Calculated properties

Crystal, Symmetry, System, Functional, Remark, Result
yttrium pyrogermanate (Y2Ge2O7), C2/m, "+2% biaxial strain in (001), no Poisson relaxation", DFT-r2SCAN, -, "energy relative to the unstrained cell 10.39 meV/atom; mean in-plane stress, positive in tension 5.681 GPa"
CuAsSe4, C2/m, shear strain of +5.4% between the [100] and [010] directions, PET-OMAD-S (machine-learned potential), -, energy relative to the unstrained cell -4.767 meV/atom; shear stress 0.210 GPa
AgSn2Sb (silver tin antimonide), R-3m, "-1.5% biaxial strain in (0001), no Poisson relaxation", MACE-MPA-0 (machine-learned potential), -, "energy relative to the unstrained cell 3.295 meV/atom; mean in-plane stress, positive in tension -1.363 GPa"
InAl2P3 (indium aluminum phosphide), I-4m2, "ε_[001] = +2%, uniaxial", GFN1-xTB (tight binding), -, "energy relative to the unstrained cell 1.562 meV/atom; uniaxial stress, positive in tension 1.108 GPa"
CaAg2Ge2 (calcium silver germanide), I4/mmm, (001) plane strained biaxially by +3%, PET-OMAD-S (machine-learned potential), -, "energy relative to the unstrained cell 9.393 meV/atom; mean in-plane stress, positive in tension 2.280 GPa"
Cu2Al9 intermetallic, P21/c, shear strain of +4.5% between the [010] and [100] directions, DFT-PBEsol, doubtful, energy relative to the unstrained cell 3.174 meV/atom
AuPS2, Cm, "+2.4% [001] uniaxial strain, lateral dimensions fixed", rVV10, -, "energy relative to the unstrained cell 2.664 meV/atom; uniaxial stress, positive in tension 1.549 GPa"
RhAgP2O8, C2/m, (001) plane strained biaxially by +3%, DFT-PBEsol, doubtful, "energy relative to the unstrained cell 10.81 meV/atom; mean in-plane stress, positive in tension 5.050 GPa"
α-boron, R-3m, "ε_[11-20] = +1.6%, uniaxial", MACE-MPA-0 (machine-learned potential), -, "energy relative to the unstrained cell 1.385 meV/atom; uniaxial stress, positive in tension 3.767 GPa"
Al3P2Sb, P3m1, "-2.4% [11-20] uniaxial strain, lateral dimensions fixed", DFT-r2SCAN, -, "energy relative to the unstrained cell 6.102 meV/atom; uniaxial stress, positive in tension -3.558 GPa"
Cd4SSeTe2, P-42m, shear strain of +4.5% between the [001] and [100] directions, PET-OMAD-S+D3(BJ) (machine-learned potential), -, energy relative to the unstrained cell 3.333 meV/atom; shear stress 0.812 GPa
indium tantalate (InTaO4), Cmmm, shear strain of +3% between the [010] and [100] directions, DFT-r2SCAN, -, energy relative to the unstrained cell 1.043 meV/atom; shear stress 0.906 GPa
RuAl2 intermetallic, Fddd, "ε_[010] = +0.75%, uniaxial", MACE-MPA-0 (machine-learned potential), -, "energy relative to the unstrained cell 0.686 meV/atom; uniaxial stress, positive in tension 2.103 GPa"
γ-silicon nitride, -, (111) plane strained biaxially by +2%, non-SCC DFTB (tight binding), -, "energy relative to the unstrained cell 9.432 meV/atom; mean in-plane stress, positive in tension 7.908 GPa"
anatase TiO2, I41/amd, +1.12% shear strain between [001] and [100], MACE-MPA-0 (machine-learned potential), -, energy relative to the unstrained cell 0.246 meV/atom; shear stress 0.600 GPa
NaBeAs (sodium beryllium arsenide), P63/mmc, (10-10) plane strained biaxially by +2%, DFT-r2SCAN, -, "energy relative to the unstrained cell 5.135 meV/atom; mean in-plane stress, positive in tension 2.121 GPa"